Computed values

compound, symmetry, case, method, average volume per atom [Å^3/atom]
ScSbTe, P4/nmm, -, PBEsol, 25.9
Ba₂Cu₂VF₁₂, P-1, -, r2SCAN+U, 13.5
Rb₃Pm₂TmSe₆, C2/m, -, r2SCAN+rVV10, 30.9
La₂ZnAl₃, R-3m, -, HISS, 22.2
UCo4Sn, F-43m, +0.5% uniaxial strain along [111], HISS, 13.3
Cu₂Au₃Sn, C2/m, -, PET-OMAD-S (machine-learned potential), 16.2
ordered TaGa₀.₅Al₀.₅, Cmcm, -, r2SCAN, 16.2
K₂CeAcTe₄, P2/m, -, r2SCAN+rVV10, 39.2